Crystal  Space group  Case  Theory  Result
LaOS  No. 64  absolute temperature 600 K  r²SCAN  phonon thermal conductivity 2.9 W/(m K); lattice contribution to thermal conductivity in the isotopically pure limit 2.9 W/(m K); lattice thermal conductivity including grain-boundary scattering (100 nm grains) 2.3 W/(m K); thermal diffusivity of the lattice 1.4 mm²/s; isochoric volumetric heat capacity 2.05 MJ/(m³ K); anharmonic linewidth/frequency (heat-capacity-weighted, %) 4.8
TiFeRuSn  F-43m  at 600 K  r²SCAN  phonon thermal conductivity 7.8 W/(m K); lattice contribution to thermal conductivity in the isotopically pure limit 8.2 W/(m K); lattice thermal conductivity including grain-boundary scattering (100 nm grains) 6.0 W/(m K); thermal diffusivity of the lattice 2.8 mm²/s; isochoric volumetric heat capacity 2.78 MJ/(m³ K); anharmonic linewidth/frequency (heat-capacity-weighted, %) 0.74
BaVTeO6  P-31c  at 600 K  r²SCAN  a-axis phonon thermal conductivity κph 2.5 W/(m K); κL along b 2.5 W/(m K); lattice thermal conductivity κl in the c direction 1.4 W/(m K)
CaPtIrO6  P-31c  at 600 K  r²SCAN  a-axis phonon thermal conductivity κph 7.7 W/(m K); κL along b 7.7 W/(m K); lattice thermal conductivity κl in the c direction 2.2 W/(m K)